With r2SCAN meta-GGA, we obtain for monoclinic HfAg5 (No. 12) a convex hull distance ΔE_hull of 107 meV per atom, an E_coh of 3.38 eV per atom, a N(EF) of 0.46 per eV per atom, a band-structure Sommerfeld coefficient γ_band of 6.48 mJ/(mol K²), a theoretical density of 11.09 g/cm³ and an E_form (SOC) of 0.069 eV per atom.